DFT results

| Crystal | Symmetry | Case | Theory | Result |
|---|---|---|---|---|
| (10-10)-oriented TaFeB surface | P-62m | 5.1 Å slab | PBEsol+DMFT | electronic heat capacity coefficient γ 15.804 mJ/(mol K²) |
| CaSc2Ni | Pmc21 | - | PET-OMat, harmonic, at constant volume, on a structure that the potential relaxed and DFT didn't | harmonic heat capacity at 298 K by a learned potential 95.2 J/(mol K) |
| Sc8CSe3S3 | R-3m | - | r2SCAN | energy above hull 38 meV/atom; cohesive energy 5.46 eV/atom; states at Fermi level 0.53 per eV per atom; unenhanced Sommerfeld coefficient 18.6 mJ/(mol K²); density 4.02 g/cm³ |
| NbTa2C2 | R-3m | - | PBEsol+DMFT | electronic heat capacity coefficient γ 3.455 mJ/(mol K²) |
| La3Ni2RhPt6 | R-3m | - | r2SCAN | energy above hull 10 meV/atom; cohesive energy 5.94 eV/atom; states at Fermi level 0.59 per eV per atom; unenhanced Sommerfeld coefficient 16.7 mJ/(mol K²); density 13.68 g/cm³; formation energy with spin-orbit coupling -0.880 eV/atom |
| ScFeC2 | Amm2 | - | PBEsol+DMFT | electronic heat capacity coefficient γ 13.328 mJ/(mol K²) |
| BaAgZnBi2 | I-4m2 | - | r2SCAN+rVV10 | energy above hull 95 meV/atom; cohesive energy 2.85 eV/atom; states at Fermi level 0.35 per eV per atom; unenhanced Sommerfeld coefficient 4.15 mJ/(mol K²); density 8.37 g/cm³; formation energy with spin-orbit coupling -0.417 eV/atom |
| MnPd15Au4 | P4/mmm | - | r2SCAN | energy above hull 0.0 meV/atom; cohesive energy 4.05 eV/atom; states at Fermi level 0.93 per eV per atom; unenhanced Sommerfeld coefficient 43.8 mJ/(mol K²); density 13.14 g/cm³; formation energy with spin-orbit coupling -0.130 eV/atom |
| Ho2Cu4As5 | I4/mmm | - | r2SCAN+rVV10, harmonic, at constant volume | harmonic heat capacity at 298 K by r2SCAN 263 J/(mol K) |
| KMnCl3·2H2O | P-1 | - | r2SCAN+U | isochoric heat capacity (50 K) 62 J/(mol K); isochoric heat capacity (100 K) 120 J/(mol K); isochoric heat capacity (200 K) 169 J/(mol K); isochoric heat capacity (298 K) 192 J/(mol K); isochoric heat capacity (600 K) 220 J/(mol K); isochoric heat capacity (1000 K) 236 J/(mol K) |
| ReB2-type RuB2 | - | temperature: 300 | self-consistent phonons (a learned potential corrected by r2SCAN, on DFT's structure as the potential relaxed it when warm) | vibrational entropy at 300 K by SCPH in a potential corrected to r2SCAN 38.1 J/(mol K); temperature from which it is stable by SCPH in a potential corrected to r2SCAN 0.0 K; anharmonicity σ, without zero-point motion, at 300 K by SCPH in a potential corrected to r2SCAN 0.15 |
| Sc10Ga3Bi3 | P-62m | - | r2SCAN | energy above hull 9 meV/atom; cohesive energy 4.14 eV/atom; states at Fermi level 0.56 per eV per atom; unenhanced Sommerfeld coefficient 21.0 mJ/(mol K²); density 5.90 g/cm³; formation energy with spin-orbit coupling -0.644 eV/atom |